First-principles data

We ran DFT-PBEsol on TiMoCo6 intermetallic (space group #187) and found that its unit-cell volume (Z = 1) is 87.82 Å³.